Simulation summary

## Ag2SrGeS4 (space group I222, orthorhombic)
DFT-r2SCAN results
conventional cell volume (Z = 2): 361.8 Å³
volume per atom: 22.61 Å³

## Ga2In2As3Sb (space group Amm2, orthorhombic)
PBE0 results
volume of the conventional unit cell: 432.1 Å³
number of formula units Z: 2

## Te5Se (space group C2, monoclinic)
DFT-PBE results
volume of the unit cell: 406.3 Å³
number of formula units Z: 2

## Pd2PtHf (space group P4/mmm, tetragonal)
DFT-HSE06 results
unit cell volume (Z = 1): 63.41 Å³

## TlInO2 (space group Ima2)
DFT-HSE06 results
volume of the unit cell: 303.1 Å³
number of atoms in the cell: 16

## NbZr4Si4 (space group Pnma, orthorhombic)
DFT-r2SCAN results
unit cell volume (36 atoms): 644.0 Å³

## CO2-III (space group Cmce)
r²SCAN+D4 results
cell volume (Z = 4): 167.9 Å³

## RuSiO6 (space group P21/c, monoclinic)
r²SCAN+rVV10 results
unit-cell volume (Z = 8): 968.3 Å³

## Rh4TiHf3As4 (space group Pm, monoclinic)
DFT-PBEsol results
unit cell volume: 187.1 Å³
number of atoms in the cell: 12
volume per atom: 15.59 Å³

## Al4Ga3As6Sb (space group Imm2, orthorhombic)
DFT-PBEsol results
cell volume V: 662.6 Å³
number of formula units Z: 2
volume per atom: 23.66 Å³

## YSF (space group P-6m2)
DFT-r2SCAN results
unit cell volume (3 atoms): 50.55 Å³

## NiAs-type TiTe
DFT-PBEsol results
volume of the unit cell (Z = 2): 81.51 Å³